MACE-MPA-0 (machine-learned potential) predicts that NdYAu2Bi4 in P4mm has a conventional cell volume of 218.3 Å³, a number of atoms in the cell of 8 and a volume per atom of 27.29 Å³.
vdW-DF-cx gives rock-salt ZrN in Fm-3m a conventional cell volume of 95.59 Å³, a number of formula units Z of 4 and a volume per atom of 11.95 Å³.
r2SCAN+U predicts that monoclinic Sr<sub>2</sub>DyPuO<sub>6</sub> in P2<sub>1</sub>/c has a conventional cell volume (20 atoms) of 303.8 Å³.
SCAN+rVV10 predicts that AgScInAl in Pmmm has a conventional cell volume (4 atoms) of 75.71 Å³.
r2SCAN+rVV10 gives monoclinic Hf<sub>2</sub>O<sub>3</sub>Se in P2<sub>1</sub>/m a conventional cell volume (Z = 2) of 212.6 Å³.
DFT-PBEsol gives Ba2IrZnN in P4/mmm a conventional cell volume of 121.9 Å³ and a number of formula units Z of 1.
DFT-HSE06 gives rhombohedral RbK2Cu3As2 in R-3m a conventional cell volume (hexagonal axes) of 623.1 Å³ and a number of atoms in the cell of 24.
DFT-PBEsol gives ZrNiAs in P63/mmc a conventional cell volume (Z = 2) of 93.72 Å³.
DFT-PBEsol predicts that tetragonal Sc<sub>2</sub>VPO<sub>8</sub> in I-4m2 has a conventional cell volume of 265.3 Å³ and a number of atoms in the cell of 24.
DFT-PBEsol gives trigonal TiMo<sub>2</sub>Si<sub>3</sub>C<sub>6</sub> in P3m1 a conventional cell volume of 138.3 Å³, a number of formula units Z of 1 and a volume per atom of 11.52 Å³.
DFT-r2SCAN gives rhombohedral In<sub>3</sub>AlTe<sub>6</sub> in R3 a conventional cell volume (hexagonal axes) of 937.4 Å³, a number of atoms in the cell of 30 and a volume per atom of 31.25 Å³.
r2SCAN+U gives NaCa3Mn8O16 in Pm a conventional cell volume of 299.0 Å³ and a number of formula units Z of 1.
r2SCAN+rVV10 predicts that tetragonal Ag<sub>2</sub>MnSnTe<sub>4</sub> in I-42m has a conventional cell volume (16 atoms) of 517.6 Å³.
MACE-MPA-0+D3(BJ) (machine-learned potential) gives monoclinic Hf<sub>3</sub>TiN<sub>4</sub>Br<sub>4</sub> in Pm a conventional cell volume of 218.4 Å³, a number of atoms in the cell of 12 and a volume per atom of 18.20 Å³.
DFT-PBEsol predicts that tetragonal Hf<sub>2</sub>Cu<sub>2</sub>Ga in P4/mbm has a conventional cell volume (10 atoms) of 161.2 Å³ and a volume per atom of 16.12 Å³.
DFT-r2SCAN predicts that cubic YZr<sub>3</sub>N<sub>4</sub> in Pm-3m has a conventional cell volume (8 atoms) of 100.7 Å³.
DFT-r2SCAN predicts that tetragonal Pb<sub>4</sub>HgTe<sub>5</sub> in I4/mmm has a conventional cell volume (Z = 2) of 674.4 Å³.
DFT-r2SCAN predicts that rhombohedral MgNi<sub>3</sub>S<sub>4</sub> in R-3m has a conventional cell volume (hexagonal axes) of 359.3 Å³, a number of formula units Z of 3 and a volume per atom of 14.97 Å³.
HSE06+D3 predicts that Zn2ScO2N in R3m has a conventional cell volume (hexagonal axes) of 204.8 Å³ and a number of atoms in the cell of 18.
DFT-r2SCAN predicts that monoclinic Sc<sub>3</sub>Hf<sub>2</sub>Ni<sub>2</sub>Cu<sub>3</sub>Sn<sub>5</sub> in C2 has a conventional cell volume (Z = 2) of 580.2 Å³.
DFT-PBE gives Pd3Bi2Se2 in C2/m a conventional cell volume of 643.2 Å³ and a number of atoms in the cell of 28.
DFT-PBEsol predicts that zinc-blende GaP in F-43m has a conventional cell volume (8 atoms) of 160.9 Å³.
DFT-r2SCAN gives orthorhombic ScZr<sub>2</sub>Ag in Pmma a conventional cell volume of 174.4 Å³, a number of atoms in the cell of 8 and a volume per atom of 21.80 Å³.
DFT-r2SCAN gives trigonal ScZnPS in P3m1 a conventional cell volume (Z = 1) of 77.32 Å³ and a volume per atom of 19.33 Å³.
DFT-PBEsol gives hexagonal Zr<sub>12</sub>Al<sub>5</sub>InN<sub>6</sub> in P-62m a conventional cell volume (Z = 1) of 390.0 Å³.
HSE12s gives tetragonal VAl<sub>4</sub> in I4/m a conventional cell volume of 148.7 Å³ and a number of atoms in the cell of 10.
DFT-r2SCAN predicts that orthorhombic KSc<sub>2</sub>F<sub>7</sub> in Cmmm has a conventional cell volume of 279.4 Å³ and a number of formula units Z of 2.
r2SCAN+D3(BJ) predicts that C8H9N3O2S2 in P-1 has a conventional cell volume (48 atoms) of 479.2 Å³.
EAM (force field) predicts that WAu5 in P-62m has a conventional cell volume (Z = 1) of 104.1 Å³.
PET-MAD-S 1.6+D3(BJ) (machine-learned potential) predicts that orthorhombic GaAl<sub>5</sub>As<sub>6</sub> in C222 has a conventional cell volume of 541.5 Å³ and a number of formula units Z of 2.
DFT-PBE predicts that pyrite-type osmium diselenide has a conventional cell volume of 216.3 Å³ and a number of atoms in the cell of 12.
DFT-PBEsol gives tetragonal HfAu<sub>8</sub> in I4/mmm a conventional cell volume (18 atoms) of 312.8 Å³.